DFT results

trigonal CdZnO2 (space group P3m1) | r2SCAN meta-GGA | electrons per atom (filled shells, Cd 4d) 9.9 | band centre from the valence band top (filled shells, Cd 4d) -6.72 eV | electrons per atom (filled shells, Zn 3d) 9.9 | band centre from the valence band top (filled shells, Zn 3d) -4.61 eV | electrons per atom (filled shells, O 2p) 5.4 | band centre from the valence band top (filled shells, O 2p) -2.47 eV
orthorhombic Cs2IrOCl5 (space group Cmcm) | r²SCAN+rVV10 | electrons per atom (filled shells, Cs 5p) 6.0 | band centre from the valence band top (filled shells, Cs 5p) -6.55 eV | electrons per atom (filled shells, Ir 5d) 6.8 | band centre from the valence band top (filled shells, Ir 5d) -3.38 eV | electrons per atom (filled shells, O 2p) 4.5 | band centre from the valence band top (filled shells, O 2p) -3.37 eV